| formula | symmetry | method | resistivity ρ at 300 K [uOhm cm] | measured |
|---|---|---|---|---|
| ScAu3 | Pmmn | PBEsol + SOC | 18 | - |
| MnP-type PdGe | Pnma | r²SCAN | 15 | PdGe (Pnma): resistivity 13 μΩ cm (grown by annealing Pd film on undoped Ge(001)) |